DFT results

Task: estimate the r2SCAN, Reuss's bound at 300 K result for CaCo2Si2 (I4/mmm, tetragonal).
Answer: Reuss bulk modulus at 300 K by r2SCAN 109.7 GPa

Task: estimate the r2SCAN, Reuss's bound at 300 K result for olivine cadmium orthogermanate.
Answer: Reuss bulk modulus at 300 K by r2SCAN 109.7 GPa